{"formula": "MnMo2B2", "sg": "#127", "xc": "DFT-r2SCAN", "unit cell volume [Å³]": 106.6, "number of formula units Z": 2, "volume per atom [Å³]": 10.66}
{"formula": "LaSH", "sg": "#129", "xc": "PBE+D3", "unit cell volume [Å³]": 106.2, "number of atoms in the cell": 6}
{"formula": "Pd3PbSe4", "sg": "#47", "xc": "MACE-MPA-0 (machine-learned potential)", "cell volume V (8 atoms) [Å³]": 204.9}
{"formula": "Li2HF", "sg": "#156", "xc": "DFT-r2SCAN", "unit cell volume (Z = 2) [Å³]": 78.88}
{"formula": "B5N2PAs2", "sg": "Cm", "xc": "PET-OMat-S (machine-learned potential)", "conventional cell volume [Å³]": 201.7, "number of atoms in the cell": 20}
{"formula": "Al2CoFe4", "sg": "#166", "xc": "DFT-r2SCAN", "unit cell volume (hexagonal axes, 42 atoms) [Å³]": 502.7}
{"formula": "Ti2LiC", "sg": "#160", "xc": "DFT-r2SCAN", "unit cell volume (hexagonal axes) [Å³]": 184.0, "number of atoms in the cell": 12}
{"formula": "FeBr2", "sg": "#164", "xc": "r2SCAN+D3", "remark": "D3 may have made this false", "volume of the unit cell (Z = 1) [Å³]": 75.06}
{"formula": "VSSe", "sg": "#8", "xc": "r2SCAN+D3(BJ)", "unit cell volume (12 atoms) [Å³]": 226.4}
{"formula": "Ni2AuGa", "sg": "P4/mmm", "xc": "WC", "cell volume V [Å³]": 51.89, "number of atoms in the cell": 4, "volume per atom [Å³]": 12.97}
{"formula": "PdLaSb", "sg": "#216", "xc": "DFT-HSE06", "conventional cell volume [Å³]": 315.9, "number of atoms in the cell": 12}
{"formula": "Sb2O2(Se2O5)(SeO3)2", "sg": "Pc", "xc": "DFT-r2SCAN", "cell volume V (38 atoms) [Å³]": 534.7}
{"formula": "Ba6S5Te", "sg": "#12", "xc": "B1WC", "cell volume (24 atoms) [Å³]": 800.4, "volume per atom [Å³]": 33.35}
{"formula": "Ba3La8AgF32", "sg": "P1", "xc": "PBE0", "unit cell volume [Å³]": 650.3, "number of formula units Z": 1}
{"formula": "SnMgN2", "sg": "#156", "xc": "WC", "cell volume V [Å³]": 57.81, "number of atoms in the cell": 4}
{"formula": "Tl5Fe8Te10", "sg": "I4/m", "xc": "DFT-r2SCAN", "unit cell volume (46 atoms) [Å³]": 1280}